DFT results

LaPt4CuGa2 [R-3m] / r2SCAN / E_above_hull: 62 meV/atom / cohesive energy (E_coh): 5.31 eV/atom / total DOS at the Fermi energy: 0.33 per eV per atom / unrenormalized Sommerfeld coefficient γ0: 6.16 mJ/(mol K²) / ρ_calc: 13.35 g/cm^3 / spin-orbit-corrected formation energy per atom: -0.751 eV/atom